DFT results

LaYNi₄Ga₂ (P6̄m2), Co_Ni (next to 3 Ga, 1 La, 3 Ni and 3 Y), substitution level 1/16 | DFT-r2SCAN | a: 4.141 Å | unit-cell edge length c: 9.298 Å | mean dopant–neighbour distance over the 10 closest atoms: 2.662 Å | change in cell volume per atom: -0.006 %
YCr2Ga2 (I4/mmm) | DFT-PBEsol | a: 3.793 Å | unit-cell edge length c: 11.69 Å | mass density: 6.564 g/cm^3 | average nearest-neighbor distance ⟨d_NN⟩: 2.600 Å
Cu₄Ag₂Al₉ (C2/m) | DFT-r2SCAN | a: 4.729 Å | b: 13.38 Å | unit-cell edge length c: 6.973 Å | mass density: 5.376 g/cm^3 | average nearest-neighbor distance ⟨d_NN⟩: 2.611 Å | cell angle beta (conventional cell): 93.68 °
hexagonal K₃Bi (P6₃/mmc), Te_Bi, substitution level 1/6 | DFT-r2SCAN | a: 6.181 Å | unit-cell edge length c: 11.04 Å | mean dopant–neighbour distance over the 11 closest atoms: 3.889 Å | change in cell volume per atom: 1.043 %
La₄Ag₃Au (P4/mmm), P = 1 GPa | DFT-r2SCAN | a: 3.790 Å | unit-cell edge length c: 15.07 Å | mass density: 8.253 g/cm^3 | average nearest-neighbor distance ⟨d_NN⟩: 3.257 Å | minimum first-shell coordination distance d_min of Au: 3.239 Å | first-shell Au bond distance (max.): 3.239 Å
TeSeO6 (R-3) | DFT-r2SCAN | a: 4.786 Å | unit-cell edge length c: 12.64 Å | mass density: 6.013 g/cm^3 | average nearest-neighbor distance ⟨d_NN⟩: 1.813 Å
H₂Zn₂O₃ (P3̄m1) | rev-vdW-DF2 | a: 3.136 Å | unit-cell edge length c: 7.271 Å | mass density: 4.847 g/cm^3 | average nearest-neighbor distance ⟨d_NN⟩: 1.469 Å
Pr₄Ni₁₃B₄ (Cmmm) | DFT-PBE | a: 12.20 Å | b: 12.26 Å | unit-cell edge length c: 3.967 Å
Mg₂Y₆Ga₃Si (I4mm) | DFT-r2SCAN | a: 5.138 Å | unit-cell edge length c: 21.77 Å | mass density: 4.733 g/cm^3 | average nearest-neighbor distance ⟨d_NN⟩: 3.096 Å
antifluorite Rb₂O | rev-vdW-DF2 | a: 6.748 Å; vs experiment: a = 6.74 Å (fluorite, X-ray diffraction)
C (Fd-3m) | DFT-HSE06 | a: 3.545 Å; vs experiment: a = 3.567 Å (diamond, natural diamond)
Sc₃Pd₂Zn (P4/mmm) | DFT-r2SCAN | a: 3.328 Å | unit-cell edge length c: 9.772 Å | mass density: 6.337 g/cm^3 | average nearest-neighbor distance ⟨d_NN⟩: 2.857 Å
Pd4Te3SeI8 (Cm) | r2SCAN+D3(BJ) | a: 13.95 Å | b: 7.979 Å | unit-cell edge length c: 9.354 Å | mass density: 6.508 g/cm^3 | average nearest-neighbor distance ⟨d_NN⟩: 2.721 Å | cell angle beta (conventional cell): 111.2 °
YSc₄GaN₆ (P2/m), +3% [100] uniaxial strain | DFT-r2SCAN | a: 5.730 Å | b: 3.186 Å | unit-cell edge length c: 7.864 Å | mass density: 4.888 g/cm^3 | average nearest-neighbor distance ⟨d_NN⟩: 2.226 Å | minimum first-shell coordination distance d_min of N: 2.192 Å
SnGeSSe (Pm) | rev-vdW-DF2 | a: 4.434 Å | b: 3.941 Å | unit-cell edge length c: 22.20 Å
ordered Mg₀.₇₅Zn₀.₂₅O (R3̄m) | DFT-r2SCAN | a: 2.983 Å | unit-cell edge length c: 29.18 Å | mass density: 4.482 g/cm^3 | average nearest-neighbor distance ⟨d_NN⟩: 2.100 Å | minimum first-shell coordination distance d_min of Zn: 2.136 Å | first-shell Zn bond distance (max.): 2.136 Å